## tetragonal Sc-Zr-Cu compound ScZrCu2 [P4/mmm, tetragonal]
r2SCAN results
energy above hull (E_hull): 36 meV atom⁻¹
cohesive energy Ec: 4.56 eV/atom
DOS at the Fermi level: 0.67 per eV per atom
bare electronic specific heat coefficient γ: 6.32 mJ/(mol K²)
calculated density: 6.38 g/cc

## Ca2InN [Cmcm]
r2SCAN, harmonic results
upper-to-lower edge frequency ratio of the lowest phonon band gap (r2SCAN, 1 if no gap): 1
zero-point energy (r2SCAN): 39.2 meV atom⁻¹
entropy of lattice vibrations at 298 K at the r2SCAN level: 124.8 J/(mol K)